First-principles data

Ga<sub>4</sub>SiO<sub>8</sub> (space group C2/m) / HSE06 / complexity factor of the electrons in HSE06 1 / electron mass in HSE06, in the lightest direction 0.30 mₑ / electron mass in HSE06, in the heaviest direction 0.38 mₑ / least vertical distance from the electrons' band to the next, near its edge, in HSE06 2.46 eV / assured complexity factor of the electrons in HSE06 1 / assured density-of-states mass of the electrons in HSE06 0.33 mₑ
SrP<sub>3</sub> (space group C2/m) / HSE06 / complexity factor of the electrons in HSE06 1.6 / electron mass in HSE06, in the lightest direction 0.20 mₑ / electron mass in HSE06, in the heaviest direction 1.31 mₑ / least vertical distance from the electrons' band to the next, near its edge, in HSE06 0.48 eV / assured complexity factor of the electrons in HSE06 1.6 / assured density-of-states mass of the electrons in HSE06 0.54 mₑ
BaSnS<sub>2</sub> (space group P2<sub>1</sub>/c) / HSE06 / complexity factor of the electrons in HSE06 1.5 / electron mass in HSE06, in the lightest direction 0.31 mₑ / electron mass in HSE06, in the heaviest direction 1.53 mₑ / least vertical distance from the electrons' band to the next, near its edge, in HSE06 0.38 eV / assured complexity factor of the electrons in HSE06 1.5 / assured density-of-states mass of the electrons in HSE06 0.82 mₑ